Calculated properties

LDA run on orthorhombic Ag2HgSiS4 (Pmn21, orthorhombic), substitutional Sb impurity at the Hg site, substitution level 1/4 (remark: doubtful) finished: calculated largest energy gap near the Fermi level = 0.445 eV
r²SCAN run on orthorhombic Sc2Co5Zn5 (Pmmm, orthorhombic) finished: PDOS(EF) of scandium 3d orbitals per eV per atom of Sc = 0.70, PDOS(EF) of cobalt 3d orbitals per eV per atom of Co = 0.54, PDOS(EF) of zinc 3d orbitals per eV per atom of Zn = 0.014
r²SCAN+U run on β-KCeF4 finished: root-mean-square displacement of K along one axis at 298 K = 0.122 Å, root-mean-square displacement of Ce along one axis at 298 K = 0.082 Å, root-mean-square displacement of F along one axis at 298 K = 0.110 Å
r²SCAN+rVV10 run on orthorhombic IrPtBe4 (F222, orthorhombic), partner: Cu(111) finished: Wad on Cu(111) (r²SCAN+rVV10) = 4.05 J m-2